TiGe2O6 (space group P4_2/mnm, tetragonal) / DFT (r2SCAN) / ΔH_f -2.29 eV per atom
TiSiO4 (space group Pmc2_1, orthorhombic) / WC (remark: doubtful: it includes the strain energy of another functional's geometry) / ΔH_f -2.87 eV per atom
Ga4As2O9 (space group P321) / r2SCAN+rVV10 / ΔH_f -1.82 eV per atom
Cu3MnSe4 (space group P-43m) / r2SCAN+rVV10 / ΔH_f -0.34 eV per atom
SrZrSe2 (space group P4/mmm) / DFT-PBEsol / ΔH_f -1.38 eV per atom
Hf2TiNbN4 (space group I-4m2, tetragonal) / DFT (r2SCAN) / ΔH_f -1.70 eV per atom
Rb2BeP2 (space group Cmc2_1, orthorhombic) / r2SCAN+rVV10 / ΔH_f -0.53 eV per atom
YThTeBr5 (space group Pm, monoclinic) / rev-vdW-DF2 / ΔH_f -1.66 eV per atom
TlInI2 (space group R-3m, rhombohedral) / r2SCAN+rVV10 / ΔH_f -0.58 eV per atom
CoMnFe4O8 (space group C2/m) / r2SCAN+U / ΔH_f -1.70 eV per atom
Li2FeSiO4 (space group Imma, orthorhombic) / r2SCAN+U / ΔH_f -2.44 eV per atom
SrLu2O(BO3)2 (space group Pnma) / DFT (r2SCAN) / ΔH_f -3.26 eV per atom
Sr5LaAlSi5 (space group Amm2, orthorhombic) / DFT (r2SCAN) / ΔH_f -0.54 eV per atom
fergusonite LaNbO4 (space group C2/c) / DFT (r2SCAN) / ΔH_f -3.49 eV per atom
SrAl2SnO6 (space group R32) / AM05 (remark: doubtful: it includes the strain energy of another functional's geometry) / ΔH_f -2.45 eV per atom
KLiWO4 (space group P6_3, hexagonal) / DFT (r2SCAN) / ΔH_f -2.39 eV per atom
NaNiH2 (space group P4/mmm, tetragonal) / DFT (r2SCAN) / ΔH_f -0.09 eV per atom
HgBe2P2 (space group P-3m1, trigonal) / DFT (r2SCAN) / ΔH_f -0.01 eV per atom
NbRuRhAl (space group P4mm) / DFT (r2SCAN) / ΔH_f -0.68 eV per atom
Rb3Ba3SbAs2 (space group P-62m, hexagonal) / r2SCAN+rVV10 / ΔH_f -0.94 eV per atom
Tm2Ni4InGa (space group Pmm2) / DFT (r2SCAN) / ΔH_f -0.53 eV per atom
AgAl2SbTe2 (space group I-4m2, tetragonal) / r2SCAN+rVV10 / ΔH_f -0.32 eV per atom
orthorhombic perovskite NdVO3 / r2SCAN+U / ΔH_f -3.22 eV per atom
Ca2CoFeO6 (space group P21/c) / r2SCAN+U / ΔH_f -2.06 eV per atom